First-principles data

1. LiSbO2 (space group P4/nmm): SevenNet-0 (machine-learned potential) cell volume (8 atoms) 107.4 Å³
2. Co$_{3}$Ge (space group I4/mmm, #139): CHGNet 0.3.0 (machine-learned potential) cell volume 89.52 Å³, number of formula units Z 2
3. AlCu$_{2}$W (space group P4mm, #99): rSCAN cell volume 53.11 Å³, number of atoms in the cell 4, volume per atom 13.28 Å³
4. Ti2Co4CdSn (space group R-3m): r2SCAN cell volume (hexagonal axes, 24 atoms) 334.1 Å³